Calculated properties

In6AlP7 in R3m by DFT-r2SCAN → calculated band gap E<sub>g</sub> 1.3 eV
AsCuMn in P4/nmm, under biaxial strain of -1% in the (001) plane by DFT-HSE06 (remark: not the ground state; doubtful: it relaxed to a cell whose proportions differ from the given one's by over 8%) → magnetic moment per atom 1.6 Bohr magnetons per atom
Pt2Si on AlGaSb2(001) by r2SCAN with HSE06 band edges (remark: this method failed a lab check: a barrier's change between two contacts on one III–V crystal; this method failed a lab check: a barrier's change between two nitrides or other such compounds on Si or Ge) → Φ<sub>Bn</sub> 0.42 eV, Φ<sub>Bp</sub> 0.43 eV
In<sub>6</sub>ScY in P4/mmm by DFT-r2SCAN → RMS Fermi speed 0.81 ×10⁶ m/s, Allen–Dynes logarithmically averaged phonon energy 12 meV, λ-weighted rms phonon frequency √⟨ω²⟩ 14 meV, Eliashberg function moment 2∫ω α²F(ω) dω 100 meV², phonon energy at which the cumulative electron-phonon coupling λ(ω) reaches half its total 12 meV, ħω_max 23 meV
Cl<sub>2</sub>Fr<sub>3</sub>I in P-3m1 by r2SCAN+rVV10 → nearest-neighbour bond length d(Fr–Cl) 3.55 Å, nearest-neighbour bond length d(Fr–I) 3.87 Å
CaHf<sub>4</sub>N<sub>5</sub> in R-3m by DFT-r2SCAN → electronic DOS at the Fermi energy 0.25 per eV per atom
Na3AgO2 in Ibam, holes by r2SCAN + SOC → thermoelectric power (TEP) at 900 K with doping of 1e+18 per cubic centimetre 699 μV K⁻¹, thermoelectric power (TEP) at 900 K with doping of 1e+19 per cubic centimetre 501 μV K⁻¹, thermoelectric power (TEP) at 900 K with doping of 1e+20 per cubic centimetre 307 μV K⁻¹, thermoelectric power (TEP) at 900 K with doping of 1e+21 per cubic centimetre 135 μV K⁻¹
CuIr<sub>2</sub>Rh in P4mm by DFT-r2SCAN → average atomic basin volume of rhodium from Bader analysis 14.1 Å³, average atomic basin volume of iridium from Bader analysis 14.6 Å³, average atomic basin volume of copper from Bader analysis 10.5 Å³
Ca<sub>2</sub>N<sub>2</sub>O<sub>11</sub>Ti<sub>6</sub> in Cm by DFT-r2SCAN → second-order elastic constant C<sub>46</sub> 13.4 GPa
GeO<sub>5</sub>Sr<sub>3</sub> in P4/ncc, Eu-for-Sr substitution, 4c site at fractional coordinates (0.25, 0.25, -0.01), growth optimized for forming this defect by r2SCAN with HSE06 band edges → charge-state +1 formation energy (E<sub>F</sub> at the VB maximum) -2.21 eV, charge-state 0 formation energy (E<sub>F</sub> at the VB maximum) 0.38 eV
CsHgLuTe<sub>3</sub> in Cmcm by r2SCAN+rVV10 → nearest-neighbour bond length d(Hg–Te) 2.77 Å, nearest-neighbour bond length d(Lu–Te) 3.06 Å, nearest-neighbour bond length d(Cs–Te) 3.84 Å
CrF<sub>6</sub>Pd in P-1 by r2SCAN+U → incompressibility 50 GPa
C<sub>6</sub>H<sub>10</sub>CdCl<sub>4</sub>N<sub>2</sub> in P2<sub>1</sub>/c, p-type transport by r2SCAN + SOC → thermoelectric power (TEP) at 900 K with doping of 1e+18 per cubic centimetre 728 μV K⁻¹, thermoelectric power (TEP) at 900 K with doping of 1e+19 per cubic centimetre 530 μV K⁻¹, thermoelectric power (TEP) at 900 K with doping of 1e+20 per cubic centimetre 334 μV K⁻¹, thermoelectric power (TEP) at 900 K with doping of 1e+21 per cubic centimetre 148 μV K⁻¹
In4N3As in Cm, Si substituting for In (next to 4 N), 1 in 16 by rev-vdW-DF2 → D(E) averaged from about 0.4 eV below to about 0.4 eV above E<sub>F</sub> 0.137 states/eV per atom
C2H8ZnN2O4Te2 in P21/c, at 8 GPa by revM11 → calculated band gap E<sub>g</sub> 8.3 eV
Ag<sub>4</sub>CdS<sub>7</sub>Si<sub>2</sub> in Cc, vacant Cd site by r2SCAN with HSE06 band edges (remark: further charges may be stable) → unpaired electron count at charge -1 1, unpaired electron count at charge -2 0.00
Ge<sub>4</sub>Ni in P4/mmm by r2SCAN+rVV10 → N_3d(E<sub>F</sub>) of Ni in states/(eV·Ni atom) 0.43, N_4s(E<sub>F</sub>) of Ge in states/(eV·Ge atom) 0.079, N_4p(E<sub>F</sub>) of Ge in states/(eV·Ge atom) 0.24
C<sub>2</sub>O<sub>4</sub>Rb<sub>2</sub> in P2<sub>1</sub>/c by DFT-r2SCAN → electron Fröhlich parameter α<sub>e</sub> 12.3, mean energy of the longitudinal polar phonons 28 meV
Ca<sub>2</sub>LiN<sub>3</sub>Si in P2<sub>1</sub>/c, CB electrons by HSE06 + SOC → largest ratio of power factor to scattering time at 300 K 8.4 ×10¹⁰ W/(m K² s), largest ratio of power factor to scattering time at 600 K 17 ×10¹⁰ W/(m K² s), largest ratio of power factor to scattering time at 900 K 25 ×10¹⁰ W/(m K² s)
Ca<sub>2</sub>Ni<sub>3</sub>O<sub>8</sub> in C2/m by DFT-r2SCAN → elongation of the equilibrium morphology 1.2, degree of flatness of the equilibrium particle shape 1.05, fractional area of the dominant set of symmetry-equivalent faces on the Wulff polyhedron 43 %, surface energy weighted by Wulff facet area fractions 1.23 J m-2, energy of formation of a 5 nm nanocrystal -1.586 eV/atom, sphericity (Wulff construction) 0.91
AgCl<sub>2</sub>F<sub>4</sub>Pt in C2/m by DFT-r2SCAN → D(E<sub>F</sub>) with spin-orbit interaction 0.39 per eV per atom
AgCsF<sub>6</sub>Te in P1 by DFT-r2SCAN → average partial charge on cesium by Bader partitioning 0.94 e, average partial charge on silver by Bader partitioning 0.77 e, average partial charge on tellurium by Bader partitioning 2.76 e, average partial charge on fluorine by Bader partitioning -0.74 e
HfRh<sub>2</sub>Yb in P4/mmm by DFT-r2SCAN → Hf-site V<sub>zz</sub> 0.43 ×10²¹ V/m², Hf quadrupolar asymmetry parameter η<sub>Q</sub> 0.00, Hf NQCC (absolute value) 34.8 MHz, highest NQR transition frequency for Hf 7.45 MHz, Rh-site V<sub>zz</sub> 0.36 ×10²¹ V/m², Rh quadrupolar asymmetry parameter η<sub>Q</sub> 0.00
InPd<sub>3</sub>Y<sub>2</sub> in P4/mmm by DFT (LDA) (remark: doubtful: the k-mesh, or the interpolation on it, may be too coarse) → D(E) averaged from about 0.2 eV below to about 0.2 eV above E<sub>F</sub> 0.540 states/eV per atom
CFeK<sub>2</sub>O<sub>7</sub>P in P2<sub>1</sub>/m by r2SCAN+U → K-site V<sub>zz</sub> 1.56 ×10²¹ V/m², K quadrupolar asymmetry parameter η<sub>Q</sub> 0.37, K NQCC (absolute value) 2.27 MHz, highest NQR transition frequency for K 1.16 MHz, Fe-site V<sub>zz</sub> 4.78 ×10²¹ V/m², Fe quadrupolar asymmetry parameter η<sub>Q</sub> 0.33
Cr<sub>2</sub>O<sub>5</sub> in Pmmn by r2SCAN+U+rVV10 → formation energy -1.7 eV/atom
C5H5BrCuN3O2 in P21/c by r2SCAN+rVV10 → second-order elastic constant C<sub>11</sub> 24.2 GPa, second-order elastic constant C<sub>12</sub> 9.5 GPa, second-order elastic constant C<sub>13</sub> 12.5 GPa, second-order elastic constant C<sub>22</sub> 27.2 GPa, second-order elastic constant C<sub>23</sub> 13.9 GPa, second-order elastic constant C<sub>33</sub> 40.4 GPa
S<sub>5</sub>Y<sub>2</sub>Zr in Pnma by DFT-r2SCAN → square root of the a-axis mean-square displacement of S at 298 K 0.084 Å, rms displacement u<sub>rms</sub> of S along [010] at T = 298 K 0.082 Å, u<sub>rms</sub>,∥c(S, 298 K) 0.079 Å
MgCo3Ru3P4 in P-6m2 by DFT-r2SCAN → second-order elastic constant C<sub>11</sub> 355 GPa, second-order elastic constant C<sub>12</sub> 143 GPa, second-order elastic constant C<sub>13</sub> 167 GPa, second-order elastic constant C<sub>33</sub> 236 GPa, second-order elastic constant C<sub>44</sub> 102 GPa
low quartz (O<sub>2</sub>Si), pair made of a Hf-for-Si substitution and a vacant Si site by DFT-HSE06 (remark: Hf_Si–v_Si(-4) can rearrange into a lower defect; Hf_Si–v_Si(-4) has rearranged away from the named sites; Hf_Si–v_Si(-4) may not be converged; Hf_Si–v_Si can rearrange into a lower defect; v_Si(-4) may not be converged) → E<sub>b</sub> (> 0 is attractive) for Fermi level at the conduction band minimum 1.60 eV
Co<sub>3</sub>CrO<sub>8</sub> in Cc by r2SCAN+U → second-order elastic constant C<sub>46</sub> -0.6 GPa
ZnHg4SSeTe3 in Cm by DFT-r2SCAN → calculated density 7.397 g/cc, average nearest-neighbor distance 2.640 Å, cell parameter a 23.20 Å, b-axis lattice constant 4.397 Å, lattice constant c 6.218 Å, β angle of the conventional unit cell 105.4 deg